Computed values

compound & space group & case & method & remark & result \\
\hline
NbNiCu₂ & Pmmn & - & SevenNet-0 (machine-learned potential) & doubtful: it relaxed to a cell whose proportions differ from the given one's by over 8% & energy of formation -0.1 eV per atom \\
K₄B₁₀O₁₅(OH)₄ & C2/c & Pm_K, 8f (0.22, 0.39, 0.35) & r2SCAN with HSE06 band edges & 4f levels left out & transition level above valence band (-1/-2) 6.32 eV; transition level below conduction band (-1/-2) 0.69 eV \\
MoRu₅ & Cmmm & at 6 GPa & hybrid DFT (HSE06) & - & density of states within about 0.2 eV of the Fermi level 0.774 states/eV per atom \\
(201)-oriented ZrNb₉ surface & P4/m & - & DFT (r2SCAN) & - & work function 3.9 eV \\
Y₂CoPdO₆ & P2₁/c & - & r2SCAN+U and HSE06 & - & strongest infrared line 549 cm-1; strongest infrared line's intensity 963 km/mol; total infrared intensity 6948 km/mol; highest polar longitudinal frequency 655 cm-1 \\
melt-quenched amorphous 43.9In₂O₃-40.3ZnO-15.8SnO₂ (mol%) & - & - & r2SCAN+rVV10 & a learned potential made the glass & electronic dielectric constant 4.55; static dielectric constant 16.6 \\
Ba₃AlO₅ & Pnma & - & DFT (r2SCAN) & - & bulk modulus 77 GPa \\
CaSc₃ & P6̄m2 & - & DFT (r2SCAN) & - & unscreened plasma energy of free electrons 1.72 eV; least unscreened plasma energy over polarisations 0.87 eV; lowest plasmon 11.73 eV; plasmonic quality −ε1/ε2 at 633 nm 0.13; sunlight absorbed by an opaque piece 42 %; daylight through a 10 nm film 26 % \\
Ti₂Ni₂GaSb & I4̄2d & absolute temperature 600 K & DFT (r2SCAN) & - & frequency below which heat is carried in 100 nm grains (50%) 86 cm-1; frequency below which heat is carried in 100 nm grains (90%) 158 cm-1 \\
Cr(BF₄)₂ & P4₂/m & - & r2SCAN+U+rVV10 & - & bulk modulus 18 GPa \\
SrMg₂H₆ & P3̄1m & - & DFT (PBEsol) & without LO-TO splitting & top optical phonon 1321 cm⁻¹ \\
LaAg₅Se₄ & C2/m & +1.6% (100) biaxial strain, out-of-plane dimension fixed & DFT (r2SCAN) & - & mean distance to the nearest neighbour 2.712 Å; shortest distance from La to its first shell of neighbours 3.016 Å; longest distance from La to its first shell of neighbours 3.093 Å \\